| Formula | Space group | Method | Result |
|---|---|---|---|
| Ho<sub>2</sub>Pd<sub>2</sub>In | P4/mbm | r²SCAN | mean atoms-in-molecules (AIM) charge on Ho 1.58 e; mean atoms-in-molecules (AIM) charge on Pd -1.34 e; mean atoms-in-molecules (AIM) charge on In -0.48 e |
| Ba8In2Sn | C2/m | r²SCAN | mean atoms-in-molecules (AIM) charge on Ba 0.89 e; mean atoms-in-molecules (AIM) charge on In -2.34 e; mean atoms-in-molecules (AIM) charge on Sn -2.42 e |
| Cu<sub>3</sub>OF<sub>5</sub> | P2<sub>1</sub> | r²SCAN | mean atoms-in-molecules (AIM) charge on Cu 1.48 e; mean atoms-in-molecules (AIM) charge on O -0.94 e; mean atoms-in-molecules (AIM) charge on F -0.70 e |
| KAgZnSe<sub>2</sub> | Cmme | r²SCAN+rVV10 | mean atoms-in-molecules (AIM) charge on K 0.84 e; mean atoms-in-molecules (AIM) charge on Ag 0.19 e; mean atoms-in-molecules (AIM) charge on Zn 0.79 e; mean atoms-in-molecules (AIM) charge on Se -0.91 e |